With r2SCAN, we obtain for niobium molybdenum oxide (Nb15MoO41) (#5) a mean Bader charge (Nb) of 2.91 e, a mean Bader charge (Mo) of 2.77 e and a mean Bader charge (O) of -1.13 e.

With r2SCAN+rVV10, we obtain for gold scandium tin selenide (AuScSnSe3) (#62) a mean Bader charge (Au) of -0.16 e, a mean Bader charge (Sc) of 1.80 e, a mean Bader charge (Sn) of 1.04 e and a mean Bader charge (Se) of -0.89 e.

With r2SCAN, we obtain for V3Cr3Ga2 (Pmm2) a mean Bader charge (V) of 0.50 e, a mean Bader charge (Cr) of 0.14 e and a mean Bader charge (Ga) of -0.96 e.

With r2SCAN, we obtain for intermetallic Zr3NbIn2 (#65) a mean Bader charge (Zr) of 0.94 e, a mean Bader charge (Nb) of -0.74 e and a mean Bader charge (In) of -1.04 e.

Calculations on intermetallic CuAu5Zn6 (#71) with r2SCAN yield a mean Bader charge (Cu) of -0.01 e, a mean Bader charge (Au) of -0.67 e and a mean Bader charge (Zn) of 0.56 e.

With r2SCAN, we obtain for cesium rubidium cadmium hydride (CsRbCdH4) (#63) a mean Bader charge (Cs) of 0.80 e, a mean Bader charge (Rb) of 0.84 e, a mean Bader charge (Cd) of 0.49 e and a mean Bader charge (H) of -0.53 e.

With r2SCAN, we obtain for intermetallic FeRh4Ga3 (#123) a mean Bader charge (Fe) of 0.76 e, a mean Bader charge (Rh) of -0.67 e and a mean Bader charge (Ga) of 0.64 e.

Calculations on strontium copper ruthenium oxide (Sr4CuRu3O12) (#139) with r2SCAN+U yield a mean Bader charge (Sr) of 1.65 e, a mean Bader charge (Cu) of 1.35 e, a mean Bader charge (Ru) of 2.02 e and a mean Bader charge (O) of -1.17 e.

With r2SCAN+rVV10, we obtain for silver mercury chloride (Ag4HgCl7) (#2) a mean Bader charge (Ag) of 0.69 e, a mean Bader charge (Hg) of 0.91 e and a mean Bader charge (Cl) of -0.52 e.

With r2SCAN, we obtain for Ho4GaSbS9 (#41) a mean Bader charge (Ho) of 1.98 e, a mean Bader charge (Ga) of 1.34 e, a mean Bader charge (Sb) of 1.24 e and a mean Bader charge (S) of -1.17 e.

Calculations on francium bismuth oxide (Fr2Bi2O5) (#1) with r2SCAN yield a mean Bader charge (Fr) of 0.88 e, a mean Bader charge (Bi) of 2.11 e and a mean Bader charge (O) of -1.19 e.

Calculations on rubidium silver cerium fluoride (RbAgCeF6) (#149) with r2SCAN yield a mean Bader charge (Rb) of 0.94 e, a mean Bader charge (Ag) of 0.81 e, a mean Bader charge (Ce) of 2.61 e and a mean Bader charge (F) of -0.73 e.

Calculations on intermetallic SrAgGaAl2 (#44) with r2SCAN yield a mean Bader charge (Sr) of 1.35 e, a mean Bader charge (Ag) of -0.96 e, a mean Bader charge (Ga) of -1.28 e and a mean Bader charge (Al) of 0.44 e.

Calculations on strontium rhodium silicide (Sr2Rh2Si) (#15) with r2SCAN yield a mean Bader charge (Sr) of 1.28 e, a mean Bader charge (Rh) of -1.43 e and a mean Bader charge (Si) of 0.30 e.

With r2SCAN, we obtain for strontium lanthanum tantalum oxide (Sr3LaTa3O12) (#160) a mean Bader charge (Sr) of 1.64 e, a mean Bader charge (La) of 2.21 e, a mean Bader charge (Ta) of 2.97 e and a mean Bader charge (O) of -1.34 e.

Calculations on intermetallic CaY5Au6 (#65) with r2SCAN yield a mean Bader charge (Ca) of 1.38 e, a mean Bader charge (Y) of 1.74 e and a mean Bader charge (Au) of -1.68 e.

Calculations on BaAgFeF7 (Cc) with r2SCAN+U yield a mean Bader charge (Ag) of 1.26 e, a mean Bader charge (Ba) of 1.78 e, a mean Bader charge (Fe) of 2.14 e and a mean Bader charge (F) of -0.74 e.

With r2SCAN+rVV10, we obtain for lead iridium bromide (PbIrBr6) (#12) a mean Bader charge (Pb) of 1.21 e, a mean Bader charge (Ir) of 0.77 e and a mean Bader charge (Br) of -0.33 e.

With r2SCAN, we obtain for Ba2Zn2P2O (#12) a mean Bader charge (Ba) of 1.42 e, a mean Bader charge (Zn) of 0.69 e, a mean Bader charge (P) of -1.41 e and a mean Bader charge (O) of -1.39 e.

With r2SCAN, we obtain for Li5Ce3S8 (R-3m) a mean Bader charge (Li) of 0.91 e, a mean Bader charge (Ce) of 1.94 e and a mean Bader charge (S) of -1.30 e.

With r2SCAN+rVV10, we obtain for C12H12O2S (#1) a mean Bader charge (C) of 0.13 e, a mean Bader charge (H) of 0.07 e, a mean Bader charge (O) of -1.17 e and a mean Bader charge (S) of -0.03 e.

With r2SCAN+rVV10, we obtain for Pb3(BO3)2 (#12) a mean Bader charge (Pb) of 1.40 e, a mean Bader charge (B) of 2.39 e and a mean Bader charge (O) of -1.50 e.

Calculations on intermetallic Zr3GaAl3 (#12) with r2SCAN yield a mean Bader charge (Zr) of 1.17 e, a mean Bader charge (Ga) of -2.00 e and a mean Bader charge (Al) of -0.47 e.

Calculations on C2H6N4NaO4P (C2/c) with r2SCAN+rVV10 yield a mean Bader charge (Na) of 0.89 e, a mean Bader charge (C) of 2.00 e, a mean Bader charge (P) of 3.76 e, a mean Bader charge (O) of -1.43 e, a mean Bader charge (N) of -1.46 e and a mean Bader charge (H) of 0.48 e.

With r2SCAN, we obtain for yttrium titanium rhodium phosphide (Y2TiRh4P3) (#115) a mean Bader charge (Y) of 1.76 e, a mean Bader charge (Ti) of 1.37 e, a mean Bader charge (Rh) of -0.71 e and a mean Bader charge (P) of -0.68 e.

With r2SCAN, we obtain for Mo2Co3Rh3 (Pm) a mean Bader charge (Mo) of 0.86 e, a mean Bader charge (Co) of 0.01 e and a mean Bader charge (Rh) of -0.59 e.

With r2SCAN+rVV10, we obtain for EuPSe3 (#14) a mean Bader charge (Eu) of 1.50 e, a mean Bader charge (P) of 0.40 e and a mean Bader charge (Se) of -0.63 e.

Calculations on La2CuSi2 (C2/m) with r2SCAN yield a mean Bader charge (La) of 1.34 e, a mean Bader charge (Cu) of -0.57 e and a mean Bader charge (Si) of -1.05 e.

With r2SCAN+rVV10, we obtain for KPtPaTe3 (Cmcm) a mean Bader charge (K) of 0.80 e, a mean Bader charge (Pt) of -0.75 e, a mean Bader charge (Pa) of 1.86 e and a mean Bader charge (Te) of -0.64 e.

With r2SCAN, we obtain for Sr2Cu3AgAs4 (P-4m2) a mean Bader charge (Sr) of 1.43 e, a mean Bader charge (Cu) of 0.07 e, a mean Bader charge (Ag) of -0.07 e and a mean Bader charge (As) of -0.75 e.

Calculations on LiH3F4 (#167) with r2SCAN yield a mean Bader charge (Li) of 0.93 e, a mean Bader charge (H) of 0.75 e and a mean Bader charge (F) of -0.80 e.

With r2SCAN, we obtain for lead oxide (Pb3O4) (#55) a mean Bader charge (Pb) of 1.56 e and a mean Bader charge (O) of -1.17 e.